Q: What does Quantum ESPRESSO (ultrasoft) give for the strained Ru/Co3/Ru1/Ag1 heterostructure (ε = +0.5%)?
A: The work function is 4.81 eV and the cap's work of separation is 5.94 J/m².